First-principles data

We ran r2SCAN on BaPdNp2S4 (space group Cmcm) and found that its cell volume V is 782.7 Å³, its number of formula units Z is 4 and its volume per atom is 24.46 Å³. When TiZnDy2O6 (space group No. 6) is calculated with r2SCAN, the volume of the conventional unit cell is 129.4 Å³, the number of atoms in the cell is 10 and the volume per atom is 12.94 Å³. When AlP (space group No. 166) is calculated with GFN1-xTB (tight binding), the unit-cell volume (hexagonal axes) is 273.4 Å³ and the number of formula units Z is 6. We ran vdW-DF2 on AlSc2 (space group No. 194) and found that its cell volume (6 atoms) is 130.6 Å³. When Sc2Rh6B (space group Fm-3m) is calculated with HSE06, the volume of the conventional unit cell is 499.8 Å³ and the number of atoms in the cell is 36. We ran PBEsol on IrLaBa2O6 (space group No. 12) and found that its unit cell volume is 308.4 Å³ and its number of formula units Z is 2. We ran r2SCAN on IrPuCaO6 (space group No. 163) and found that its cell volume V (18 atoms) is 248.0 Å³. When ZrSrSe2 (space group No. 194) is calculated with SevenNet-l3i5 (machine-learned potential), the cell volume V (Z = 2) is 199.6 Å³.